Computed values

compound & space group & functional & remark & total magnetic moment [μB/formula unit] \\
\hline
As$_2$BiKSn & R3m, No. 160 & r2SCAN+rVV10 & - & 0.00 \\
Ba$_3$MnO$_6$Sb$_2$ & P$\bar{3}$m1, No. 164 & HSE06 hybrid DFT & other calculations of this phase find no net moment & 4.3 \\
Gd$_2$Ni$_2$O$_5$ & P$\bar{1}$, No. 2 & r2SCAN+U & - & 0.00 \\
C$_6$NaSb$_3$ & P$\bar{3}$m1, No. 164 & r2SCAN meta-GGA & - & 0.00 \\
N$_3$RbZr$_2$ & I4/mmm, No. 139 & HSE06 hybrid DFT & - & 0.00 \\
Ag$_{12}$Ir$_{11}$S$_{24}$Sb & P$\bar{3}$m1, No. 164 & r2SCANh & - & 0.00 \\
Al$_2$La$_2$O$_7$Sr & I4mm, No. 107 & r2SCAN meta-GGA & - & 0.00 \\
Mn$_3$O$_6$Re & P2$_1$/c, No. 14 & DFT (PBEsol) & not the ground state; doubtful & 10.45 \\
Be$_2$TeZr$_2$ & P$\bar{6}$m2, No. 187 & r2SCAN meta-GGA & - & 0.00 \\
Cl$_4$CuRb$_2$ & Cmce, No. 64 & HSE06+D3 & - & 1.00 \\
beta-GaS & P6$_3$/mmc, No. 194 & r2SCAN meta-GGA & - & 0.00 \\
Ge$_6$Pd$_7$Sc$_4$ & Im$\bar{3}$m, No. 229 & r2SCAN meta-GGA & - & 0.00 \\